{"formula": "Y2Pt2O7", "sg": "Fd-3m", "xc": "r²SCAN", "energy above hull [meV/atom]": 0.0, "cohesive energy [eV/atom]": 5.84, "density [g/cm³]": 8.55, "formation energy with spin-orbit coupling [eV/atom]": -2.261}
{"formula": "olivine LiScGeO4", "xc": "r²SCAN", "energy above hull [meV/atom]": 5, "cohesive energy [eV/atom]": 5.67, "density [g/cm³]": 3.95}
{"formula": "Ca2Sn3O8", "sg": "P63mc", "xc": "r²SCAN", "energy above hull [meV/atom]": 81, "cohesive energy [eV/atom]": 5.09, "density [g/cm³]": 5.08, "formation energy with spin-orbit coupling [eV/atom]": -2.268}
{"formula": "InHfNbO6", "sg": "P-31c", "xc": "r²SCAN", "energy above hull [meV/atom]": 101, "cohesive energy [eV/atom]": 6.42, "density [g/cm³]": 7.22, "formation energy with spin-orbit coupling [eV/atom]": -2.838}
{"formula": "KTl2LaBr6", "sg": "P21/c", "xc": "r²SCAN+rVV10", "energy above hull [meV/atom]": 54, "cohesive energy [eV/atom]": 3.54, "density [g/cm³]": 4.92, "formation energy with spin-orbit coupling [eV/atom]": -1.633}
{"formula": "CaAl2Ge2O8", "sg": "P-3", "xc": "r²SCAN", "energy above hull [meV/atom]": 42, "cohesive energy [eV/atom]": 5.72, "density [g/cm³]": 3.43}
{"formula": "BaPaTaO6", "sg": "P-31c", "xc": "r²SCAN", "energy above hull [meV/atom]": 56, "cohesive energy [eV/atom]": 7.19, "density [g/cm³]": 6.94, "formation energy with spin-orbit coupling [eV/atom]": -3.493}
{"formula": "RbZnNpS3", "sg": "Cmcm", "xc": "r²SCAN+rVV10", "energy above hull [meV/atom]": 17, "cohesive energy [eV/atom]": 4.37, "density [g/cm³]": 5.07, "formation energy with spin-orbit coupling [eV/atom]": -1.555}
{"formula": "Sr2OIBr", "sg": "C2/m", "xc": "r²SCAN+rVV10", "energy above hull [meV/atom]": 45, "cohesive energy [eV/atom]": 4.46, "density [g/cm³]": 4.09, "formation energy with spin-orbit coupling [eV/atom]": -2.519}
{"formula": "Cs2Pu2O7", "sg": "C2/m", "xc": "r²SCAN", "energy above hull [meV/atom]": 0.0, "cohesive energy [eV/atom]": 5.12, "density [g/cm³]": 6.81}
{"formula": "Na9U3Si4O20F2", "sg": "P2/m", "xc": "r²SCAN+U", "energy above hull [meV/atom]": 0.0, "density [g/cm³]": 4.53}
{"formula": "C5H7BClNO2", "sg": "Pc", "xc": "r²SCAN+rVV10", "energy above hull [meV/atom]": 205, "cohesive energy [eV/atom]": 4.86, "density [g/cm³]": 1.56}
{"formula": "Na3CePu3S8", "sg": "R-3m", "xc": "r²SCAN+rVV10", "energy above hull [meV/atom]": 34, "cohesive energy [eV/atom]": 4.82, "density [g/cm³]": 5.34}
{"formula": "Sr2OSe", "sg": "P4/nmm", "xc": "r²SCAN+rVV10", "energy above hull [meV/atom]": 71, "cohesive energy [eV/atom]": 5.00, "density [g/cm³]": 4.59}
{"formula": "Ga2P3O9F3", "sg": "P63/m", "xc": "r²SCAN", "energy above hull [meV/atom]": 0.0, "cohesive energy [eV/atom]": 5.04, "density [g/cm³]": 3.37}
{"formula": "SrMo(BO3)2", "sg": "R-3", "xc": "r²SCAN+U", "energy above hull [meV/atom]": 39, "density [g/cm³]": 4.25}
{"formula": "Sr2Mg2As3", "sg": "C2/m", "xc": "r²SCAN+rVV10", "energy above hull [meV/atom]": 26, "cohesive energy [eV/atom]": 3.56, "density [g/cm³]": 4.14}
{"formula": "Rb2AlH5", "sg": "P4/mmm", "xc": "r²SCAN", "energy above hull [meV/atom]": 0.0, "cohesive energy [eV/atom]": 2.41, "density [g/cm³]": 2.43}
{"formula": "Rb2HgF5", "sg": "C2/c", "xc": "r²SCAN", "energy above hull [meV/atom]": 0.0, "cohesive energy [eV/atom]": 2.97, "density [g/cm³]": 4.74, "formation energy with spin-orbit coupling [eV/atom]": -2.186}
{"formula": "Na6P4O10·4H2O", "sg": "P-1", "xc": "r²SCAN", "energy above hull [meV/atom]": 72, "cohesive energy [eV/atom]": 4.22, "density [g/cm³]": 2.29}
{"formula": "orthorhombic palladium disulfide", "sg": "Pbca", "measured": "density 4.71 g/cm³ (orthorhombic)", "xc": "r²SCAN+rVV10", "energy above hull [meV/atom]": 0.0, "cohesive energy [eV/atom]": 3.88, "density [g/cm³]": 4.95}
{"formula": "RbGdCl4", "sg": "P-1", "xc": "r²SCAN+rVV10", "energy above hull [meV/atom]": 17, "cohesive energy [eV/atom]": 4.32, "density [g/cm³]": 3.74}
{"formula": "K3Sm2YSe6", "sg": "C2/m", "xc": "r²SCAN+rVV10", "remark": "4f levels left out", "energy above hull [meV/atom]": 1, "density [g/cm³]": 4.64}
{"formula": "Cu4SiP8", "sg": "I41/a", "xc": "r²SCAN", "energy above hull [meV/atom]": 8, "cohesive energy [eV/atom]": 3.82, "density [g/cm³]": 4.16}
{"formula": "C6H9BBr3P", "sg": "P21/c", "xc": "r²SCAN+rVV10", "energy above hull [meV/atom]": 176, "cohesive energy [eV/atom]": 4.19, "density [g/cm³]": 2.21}
{"formula": "Ba12MgAg5", "sg": "Immm", "xc": "r²SCAN", "energy above hull [meV/atom]": 10, "cohesive energy [eV/atom]": 2.40, "density [g/cm³]": 4.50}
{"formula": "CaLa2MoO6", "sg": "P21/c", "xc": "r²SCAN+U", "energy above hull [meV/atom]": 1, "density [g/cm³]": 6.03}
{"formula": "π-tin(II) sulfide", "measured": "SnS (Pnma): cohesive energy 682 kJ/mol (heats of formation), density 5.08 g/cm³ (288 to 298 K), formation enthalpy -100 kJ/mol (298 K)", "xc": "r²SCAN+rVV10", "energy above hull [meV/atom]": 7, "cohesive energy [eV/atom]": 3.79, "density [g/cm³]": 4.99, "formation energy with spin-orbit coupling [eV/atom]": -0.505}
{"formula": "Ba3In2MoO9", "sg": "Immm", "xc": "r²SCAN", "energy above hull [meV/atom]": 0.0, "cohesive energy [eV/atom]": 5.34, "density [g/cm³]": 6.76}
{"formula": "pyrochlore Pu2Zr2O7", "xc": "r²SCAN", "energy above hull [meV/atom]": 0.0, "cohesive energy [eV/atom]": 7.09, "density [g/cm³]": 8.56, "formation energy with spin-orbit coupling [eV/atom]": -3.632}
{"formula": "MgZn2MoN4", "sg": "I-42m", "xc": "r²SCAN", "energy above hull [meV/atom]": 12, "cohesive energy [eV/atom]": 4.24, "density [g/cm³]": 5.18}
{"formula": "K4La3CeS8", "sg": "R-3m", "xc": "r²SCAN+rVV10", "energy above hull [meV/atom]": 0.0, "cohesive energy [eV/atom]": 5.02, "density [g/cm³]": 3.53}